Formula	Symmetry	Method	Electron DOS effective mass [m₀]	300 K effective density of conduction-band states NC [per cm³]	Energy separation between the two lowest conduction bands [eV]	Hole mass [m₀]	DOS effective mass m*_DOS (holes) [m₀]	NV (300 K) [per cm³]
Rb2SrP2O7	C2/c	r2SCAN meta-GGA	0.48	8.4e+18	0.93	5.9	6.0	3.7e+20
K3InBr4	I4/mmm	r2SCAN+rVV10	0.93	2.2e+19	0.02	0.43	1.2	3.4e+19